compound, symmetry, functional, bulk modulus B [GPa]
Ho6CoBi2, P-62m, r2SCAN+rVV10, 64
Mg2SiSe4, Fd-3m, SevenNet-0 (machine-learned potential), 67